First-principles data

1. Ba₃Bi₄O₁₂ (No. 229): hybrid DFT (HSE06) calculated band gap 0.00 eV
2. cuprous phosphate (No. 215): hybrid DFT (HSE06) calculated band gap 1.16 eV
3. BaN₆Np₂Sr₃ (No. 12): hybrid DFT (HSE06) calculated band gap 1.59 eV
4. NNbOZn (No. 129): DFT (LDA) calculated band gap 0.00 eV
5. RhSi₆Sr (No. 123), same cell size and shape as SrRhAl₆: HSE12s calculated band gap 0.00 eV
6. C₂Hf₃Zr (No. 166): DFT (r2SCAN) calculated band gap 0.00 eV
7. CeI₆Li₂ (No. 162): hybrid DFT (HSE06) calculated band gap 1.81 eV
8. Ni3CuAl4 (Pmmm), on the lattice of Pt3CuAl4: DFT (r2SCAN) calculated band gap 0.00 eV
9. PdS₆Ta₃ (No. 193): DFT (r2SCAN) calculated band gap 0.00 eV
10. CsS₂Tb (No. 194): hybrid DFT (HSE06) (remark: 4f levels left out) calculated band gap 3.10 eV
11. Al8As3Sb5 (R3m), R3m order with 25% unlike pairs: DFT-PBEsol calculated band gap 0.46 eV
12. Fe₂PtRh₆ (No. 12): hybrid DFT (HSE06) calculated band gap 0.00 eV
13. AgBr₆K₂Rh (No. 164): r2SCAN+rVV10 calculated band gap 1.25 eV
14. Ba₃S₅Si (No. 62): hybrid DFT (HSE06) calculated band gap 3.82 eV
15. molybdenum monoarsenide (No. 63): hybrid DFT (HSE06) calculated band gap 0.00 eV
16. Ba₂O₆TbW (No. 12): hybrid DFT (HSE06) (remark: 4f levels left out) calculated band gap 0.88 eV
17. AlLiOY₂ (No. 123): hybrid DFT (HSE06) calculated band gap 0.00 eV
18. AgBr₅Sn₂ (No. 15): MGGAC calculated band gap 2.91 eV
19. Cl₅FTl₂V (No. 107): hybrid DFT (HSE06) calculated band gap 1.99 eV
20. Be₂H₆Ra (No. 15): hybrid DFT (HSE06) calculated band gap 3.48 eV
21. zinc monosulfide (No. 156): r2SCAN+rVV10 calculated band gap 2.72 eV; vs experiment: ZnS (sphalerite, F-43m): band gap 3.6 eV (at Γ)
22. CeMgP₂Pd₅ (No. 123): DFT (r2SCAN) calculated band gap 0.00 eV
23. C₉H₉ClO₃ (No. 4), pressure: 2 GPa: RS-DDH calculated band gap 5.63 eV
24. NaTlMnCl5 (C2/c): r2SCAN+U+rVV10 calculated band gap 0.56 eV
25. LaSe₅Y₄ (No. 12): DFT (r2SCAN) calculated band gap 0.00 eV
26. C₂CaO₆Rb₂ (No. 166): DFT (r2SCAN) calculated band gap 5.23 eV
27. BaGa₂Mg₂N₄ (No. 83): hybrid DFT (HSE06) calculated band gap 2.88 eV
28. HfNiPtSi₂ (No. 119): hybrid DFT (HSE06) calculated band gap 0.00 eV
29. ZnAu2O4 (I41/a): hybrid DFT (HSE06) calculated band gap 2.82 eV
30. K2CAs2 (C2/m): DD-r2SCANH calculated band gap 2.82 eV
31. Na₃O₁₁P₃Th (No. 2): hybrid DFT (HSE06) calculated band gap 7.05 eV
32. defect chalcopyrite mercury gallium sulfide, single point on the r2SCAN geometry: DD-RSH-CAM with spin-orbit coupling calculated band gap 3.12 eV; vs experiment: band gap 2.79 eV (indirect)